Simulation summary

Compound	Symmetry	Functional	Result
SrCa6Mg5	Cmmm	r²SCAN	Sr 4d PDOS at E_F (states/eV/Sr atom) 0.95; Ca 3d PDOS at E_F (states/eV/Ca atom) 0.81
Pd9Zn2Bi	P4/mmm	r²SCAN	Pd 4d PDOS at E_F (states/eV/Pd atom) 0.87; Zn 3d PDOS at E_F (states/eV/Zn atom) 0.012; Bi 6s PDOS at E_F (states/eV/Bi atom) 0.035; Bi 6p PDOS at E_F (states/eV/Bi atom) 0.23
Zr6FeCu	I4/mmm	r²SCAN	Zr 4d PDOS at E_F (states/eV/Zr atom) 0.65; Fe 3d PDOS at E_F (states/eV/Fe atom) 0.50; Cu 3d PDOS at E_F (states/eV/Cu atom) 0.054
Pr3Ni13B2	P6/mmm	r²SCAN	Pr 5d PDOS at E_F (states/eV/Pr atom) 0.29; Ni 3d PDOS at E_F (states/eV/Ni atom) 0.52; B 2p PDOS at E_F (states/eV/B atom) 0.19
In₂Mg₅	Ibam, #72	r²SCAN	In 5s PDOS at E_F (states/eV/In atom) 0.049; In 5p PDOS at E_F (states/eV/In atom) 0.64
Ag₅Mg₇Ba	Imm2, #44	r²SCAN	Ba 5d PDOS at E_F (states/eV/Ba atom) 1.53; Ag 4d PDOS at E_F (states/eV/Ag atom) 0.041
ZnPt₂	I4/mmm, #139	r²SCAN	Pt 5d PDOS at E_F (states/eV/Pt atom) 0.39; Zn 3d PDOS at E_F (states/eV/Zn atom) 0.011
ScZnGa2	P4/mmm	r²SCAN	Sc 3d PDOS at E_F (states/eV/Sc atom) 0.54; Zn 3d PDOS at E_F (states/eV/Zn atom) 0.011; Ga 4s PDOS at E_F (states/eV/Ga atom) 0.023; Ga 4p PDOS at E_F (states/eV/Ga atom) 0.19